DFT results

1. InCoY₂ (P4/mmm): r2SCAN+SOC m_orb(Co) for M ∥ c 0.058 μ_B, orbital moment μL of Co for spins parallel to the a axis 0.064 μ_B, orbital moment μL of In for spins parallel to the a axis -0.002 μ_B
2. Rh₂CrMo (I4/mmm): r2SCAN+SOC m_orb(Mo) for M ∥ c -0.026 μ_B
3. Fe4Pd3Pt (Pmma): r2SCAN+SOC Pt orbital moment for magnetization along the b axis 0.087 μ_B
4. CoFe₂ (Cmmm): r2SCAN+SOC m_orb(Co) for M ∥ c 0.062 μ_B, orbital moment μL of Co for spins parallel to the a axis 0.061 μ_B
5. Ir₂YO₆ (P3̄1m): r2SCAN+SOC m_orb(Ir) for M ∥ c 0.158 μ_B, Ir orbital magnetic moment (spin quantization axis along [1 1̄ 0]) 0.211 μ_B
6. RhNiCoTa (Pmmm): r2SCAN+SOC m_orb(Rh) for M ∥ c 0.010 μ_B